Computed values

We ran GGA-PBEsol on CaPb2Te3 (Immm) and found that its cell volume per atom is 32.9 Å³ per atom.

When Sn2CSi5 (Cmm2) is calculated with GGA-PBEsol, the cell volume per atom is 20.2 Å³ per atom.